Computed values

r2SCAN run on NiCoCaP₂ (I4̄m2, #119) finished: compression modulus = 122 GPa
r2SCAN run on Ta₂HfC₂ (Immm, #71) finished: compression modulus = 229 GPa
r2SCAN run on CrV₁₁B₈ (P2/m, #10) finished: compression modulus = 275 GPa
MACE-MPA-0 (machine-learned potential) run on ordered CuGa₀.₅Al₀.₅Se₂ (I4̄2m, #121) finished: compression modulus = 61 GPa